Q: What does PET-OMat-S (machine-learned potential) give for chalcopyrite magnesium silicon phosphide?
A: The volume of the conventional unit cell (16 atoms) is 338.8 Å³.

Task: estimate the r2SCAN result for AlAuNiTi (F-43m).
Answer: volume of the conventional unit cell 233.1 Å³ and number of atoms in the cell 16

Task: estimate the PBE result for VTaO5 (Pm).
Answer: volume of the conventional unit cell 90.48 Å³ and number of formula units Z 1

Q: What does PBE give for Cd (Fm-3m) (remark: doubtful)?
A: The volume of the conventional unit cell (4 atoms) is 90.42 Å³.

Q: What does MS0 give for InRh2Nb2Sb (I-42d)?
A: The volume of the conventional unit cell is 462.4 Å³ and the number of formula units Z is 4.

Task: estimate the PBEsol result for InAu6Ba2 (Fm-3m).
Answer: volume of the conventional unit cell (Z = 4) 886.1 Å³

Q: What does r²SCAN+U give for PuLaNa2O6 (P21/c)?
A: The volume of the conventional unit cell is 288.4 Å³, the number of atoms in the cell is 20 and the volume per atom is 14.42 Å³.

Q: What does PET-OMat-S+D3(BJ) (machine-learned potential) give for KSbSe2 (P2/c)?
A: The volume of the conventional unit cell is 503.1 Å³, the number of atoms in the cell is 16 and the volume per atom is 31.44 Å³.

Task: estimate the WC result for diamond cubic Si (Fd-3m).
Answer: volume of the conventional unit cell (8 atoms) 163.1 Å³

Q: What does r2SCAN give for Al2GaK4Si3O12Br (Cc)?
A: The volume of the conventional unit cell (Z = 4) is 1639 Å³.

Q: What does r²SCAN+rVV10 give for LaSiSb (Cmcm)?
A: The volume of the conventional unit cell (12 atoms) is 318.2 Å³.

Task: estimate the HSE06 result for Ag10InSn (C2/m).
Answer: volume of the conventional unit cell 443.9 Å³, number of formula units Z 2 and volume per atom 18.50 Å³